Calculated properties

K2RbI3 (P-3m1, No. 164) / WC / theoretical band gap 3.9 eV
pyrochlore scandium disilicate (Fd-3m, No. 227) / r²SCAN / density 4.28 g/cm³ / energy above competing phases 68 meV/atom / cohesive energy 6.76 eV/atom [measured: density 4.28 g/cm³ (pyrochlore)]
Mg5Cu (P4/mmm) / r²SCAN / absorption of a small sphere in water (400 to 700 nm) 5.8 μm²/μm³ / absorption of a small sphere in water (700 to 1350 nm) 1.5 μm²/μm³
C14H12O2Se (C2/c, No. 15) / r2SCAN+rVV10 / energy above hull 254 meV/atom / cohesive energy 5.03 eV/atom / density 1.72 g/cm³
EuBO3 (P-1) / r²SCAN / electrons per atom (filled shells, Eu 5d) 1.1 / band centre from the valence band top (filled shells, Eu 5d) -3.50 eV / electrons per atom (filled shells, Eu 4f) 6.2 / band centre from the valence band top (filled shells, Eu 4f) -1.10 eV / electrons per atom (filled shells, B 2p) 1.0 / band centre from the valence band top (filled shells, B 2p) -4.64 eV
interfacial germanium impurity on silicon lattice sites, Y3Si5(0001) on Si(111), areal density 1.3 × 10¹⁴ cm⁻² / HSE (remark: an idealized interface; the same calculation in r2SCAN failed its lab check) / energy relative to the main interface site (in place of Si, in the interior of Si) 0.14 eV / energy relative to the main interface site (in place of Si, in the third atomic layer of Si) 0.16 eV / energy relative to the main interface site (in place of Si, in the first atomic layer of Si) 0.00 eV / energy relative to the main interface site (in place of Si, in the second atomic layer of Y3Si5) 0.00 eV / energy relative to the main interface site (in place of Si, in the interior of Y3Si5) -0.01 eV
NiSi (001) covered by fcc Co (110) / r2SCAN+rVV10 / work of separation 4.08 J/m² / shortest distance across 2.31 Å / contact potential -0.17 eV
RhNiNa2O4 (P2/m, No. 10) / r2SCAN+U / magnetic moment 0.1 μB/atom
Mg2ZnS3 (Cc), Fe on Mg's site, site 4a at 0 0.08 0, in the growth that favours it most / r2SCAN with HSE06 band edges / formation energy with Fermi level in mid gap 0.26 eV
Fe2Al3Si (Fd-3m) / r²SCAN / shear modulus 94 GPa / Young's modulus 229 GPa
BaRhBiO6 (P312), (11-20) surface, 10.8 Å film / DFT-LDA / surface electron affinity 6.0 eV
CaFe3O13P3 (P2_1/m, No. 11) / r2SCAN+U / rms displacement along one axis at 0 K (Ca) 0.050 Å / rms displacement along one axis at 0 K (Fe) 0.040 Å / rms displacement along one axis at 0 K (P) 0.040 Å / rms displacement along one axis at 0 K (O) 0.059 Å
Mg2SnGeP4 (I-4), P vacancy, in the growth that favours it most / r2SCAN with HSE06 band edges / formation energy with Fermi level in mid gap 2.02 eV
BiNaTe2 (R-3m, No. 166) / r²SCAN / lowest optical phonon at the zone centre (negative if imaginary) 61.69 cm⁻¹
ZrHfGe (P-62m, No. 189) / r²SCAN / resistivity times mean free path along worst axis 62.0 ×10⁻¹⁶ Ω m²
Pt4CuSe8 (F-43m, No. 216) / r²SCAN / nearest neighbours (Cu–Se) 2.43 Å / nearest neighbours (Pt–Se) 2.50 Å